Simulation summary

LiAcUO5 in C2/c by DFT-r2SCAN => Li-site Vzz 0.09 ×10²¹ V/m², quadrupole asymmetry parameter for lithium 0.39, Li quadrupolar coupling constant CQ (absolute value) 0.087 MHz, highest-frequency Li NQR line 0.045 MHz, Ac-site Vzz 65.2 ×10²¹ V/m², quadrupole asymmetry parameter for actinium 0.02